DFT results

Formula, Symmetry, Case, Theory, Remark, Result
Sr₃Al₄O₉, P-1, -, r2SCAN, -, electron effective mass at 24° from the b axis 0.43 m_0; me* (35° from a*) 0.45 m_0; electron m* at 35° relative to the a axis 0.47 m_0
V₅Ge₃, I4/mcm, -, r2SCAN, -, bulk modulus B 143 GPa
La₂ZnSb₄, P-4m2, -, r²SCAN+rVV10, -, lightness in the CIE L*a*b* color space 72; a* coordinate in CIELAB color space -1; color parameter b* -1; chroma in the CIE L*a*b* colour space 2
La₂ScZrPt₂, Ibam, -, r2SCAN, -, R(450 nm) 47 %; R(550 nm) 55 %; R(633 nm) 55 %; R(650 nm) 55 %
Ta₃C₂As, P6₃/mmc, -, r2SCAN, -, partial DOS of Ta 5d states at EF per eV and Ta atom 0.65; partial DOS of C 2p states at EF per eV and C atom 0.18; partial DOS of As 4s states at EF per eV and As atom 0.027; partial DOS of As 4p states at EF per eV and As atom 0.20
In₂Sn₂Se₅, C2/m, -, HSE06, -, theoretical smallest valence-to-conduction band separation at the same k-point 0.65 eV; theoretical electronic band gap Eg with SOC included 0.52 eV; theoretical direct band gap with SOC 0.64 eV
Cu₂HgTiS₄, I-42m, -, PET-OMAD-S (machine-learned potential), -, volume per atom 19.6 Å³ per atom
MgPd3Co2, P-3m1, -, HSE06, doubtful: the cell is unstable against strain in DFT, Voigt–Reuss–Hill shear modulus 59.39 GPa; Young's modulus (Voigt–Reuss–Hill average) 155.3 GPa; elastic tensor component C11 233.1 GPa; elastic tensor component C12 95.32 GPa; elastic tensor component C13 74.20 GPa; elastic tensor component C33 254.6 GPa
V₂RhPd₃, Pmm2, -, r2SCAN, -, g(EF) 0.75 per eV per atom
ScMn₂B₂ (110), I4/mmm, -, r2SCAN, -, surface formation energy 2.32 J/m²
AgCo3Pd2Se8, R3m, -, r2SCAN, -, real relative permittivity (n² − k²) at 633 nm 4.8; Im(ε) at 633 nm 18
K4CdP2, R-3m, -, r²SCAN+rVV10, -, Cd-site Vzz -33.2 ×10²¹ V/m²; EFG asymmetry parameter η at the Cd site 0.00; P-site Vzz 4.21 ×10²¹ V/m²; EFG asymmetry parameter η at the P site 0.00
W5MoAl2, P-4m2, -, optB88-vdW, -, volume per atom 15.6 Å³ per atom
MgV₂O₆(001) (C2/m) with a KLaO₂(0001) (R-3m) overlayer, -, -, r²SCAN+rVV10, -, W_sep 0.292 J/m²; minimum atom–atom distance between film and substrate 2.83 Å; interface dipole potential step ΔV -2.69 eV
InGa₇O₁₂, P-1, "substitutional nitrogen impurity at the oxygen site (NO), atomic position 2i: 0.46, 0.19, 0.97", HSE06, -, (+/0) defect level above the top of the valence band 1.06 eV; (+/0) defect level below the bottom of the conduction band 2.87 eV; (0/-) defect level above the top of the valence band 1.63 eV; (0/-) defect level below the bottom of the conduction band 2.31 eV
C₁₀H₁₃O₁₁Pr (010), P-1, "top layer 2 H (out of H₃O), then HO (out of H₃O) and CH₃, from the bulk band edges", HSE06, 4f levels left out, surface ionization potential 6.58 eV
Mg₃AgIn₂, P4/mmm, -, r2SCAN, -, partial DOS of Ag 4d states at EF per eV and Ag atom 0.031; partial DOS of In 5s states at EF per eV and In atom 0.13; partial DOS of In 5p states at EF per eV and In atom 0.44
AgGaSn₂, P4/mmm, -, WC, -, electronic DOS in a window of about ±0.4 eV centered on the Fermi energy 0.380 states/eV per atom
Fe₅Ni₇, Cmmm, -, HSE06, -, formation enthalpy -0.13 eV atom⁻¹
C17H18O3, Cc, -, r²SCAN+rVV10, -, mean Bader charge on carbon atoms 0.12 e; mean Bader charge on hydrogen atoms 0.08 e; mean Bader charge on oxygen atoms -1.14 e
Nb₃S₅, P1, holes, r²SCAN with spin–orbit coupling, "The undoped crystal's own electrons and holes change the coefficient by 10 μV/K or more up to 10²⁰ per cm³ at 300 K, up to 10²⁰ at 600 K and up to 10²¹ at 900 K, and the second set's often at heavier doping and lower temperature too. Those values hang on the overlap, and on giving electrons and holes the same relaxation time. r2SCAN can close a real gap. HSE06 gives these bands no gap", thermopower at 900 K for a doping level of 1e+18 cm⁻³ 50 μV K⁻¹; thermopower at 900 K for a doping level of 1e+19 cm⁻³ 51 μV K⁻¹; thermopower at 900 K for a doping level of 1e+20 cm⁻³ 63 μV K⁻¹; thermopower at 900 K for a doping level of 1e+21 cm⁻³ 85 μV K⁻¹
Cu₃GeO₂(PO₄)₂, P2₁/m, -, r2SCAN, -, Cu root mean square displacement (1D RMSD) at 0 K 0.044 Å; Ge root mean square displacement (1D RMSD) at 0 K 0.035 Å; P root mean square displacement (1D RMSD) at 0 K 0.039 Å; O root mean square displacement (1D RMSD) at 0 K 0.059 Å
BaZrSe₂S, P4/mmm, -, r²SCAN+rVV10, -, magnitude of e²qQ/h at the Zr site 25.2 MHz; maximum zirconium nuclear quadrupole resonance (NQR) frequency 7.55 MHz; Se-site Vzz -3.16 ×10²¹ V/m²; EFG asymmetry parameter η at the Se site 0.66; S-site Vzz -0.37 ×10²¹ V/m²; EFG asymmetry parameter η at the S site 0.00
NaZn4P3, R-3m, -, HSE06, -, theoretical bandgap 1.17 eV